delta-strontium metasilicate, interstitial Si
functional: r²SCAN with HSE06 band edges
(+2/+4) level relative to the valence band maximum: 2.63 eV
(+2/+4) level's depth below the conduction band minimum: 3.56 eV
(+1/+2) level relative to the valence band maximum: 4.06 eV
(+1/+2) level's depth below the conduction band minimum: 2.13 eV
(0/+1) level relative to the valence band maximum: 4.07 eV
(0/+1) level's depth below the conduction band minimum: 2.12 eV

BaGa2Ge2O8 in P21/c, interstitial O
functional: HSE06 hybrid DFT
(−2/−1) level relative to the valence band maximum: 3.54 eV
(−2/−1) level's depth below the conduction band minimum: 1.78 eV

diindium triselenide in Cc, Fe atom occupying an In lattice site, 4a (0.03, 0.26, 0.5)
functional: HSE06 hybrid DFT
(−1/0) level relative to the valence band maximum: 0.79 eV
(−1/0) level's depth below the conduction band minimum: 0.69 eV

Ca4MgN6Si2 in Fddd, Li atom occupying a Mg lattice site
functional: DD-RSH-CAM
remark: further charges may be stable
(−1/0) level relative to the valence band maximum: 0.82 eV
(−1/0) level's depth below the conduction band minimum: 3.42 eV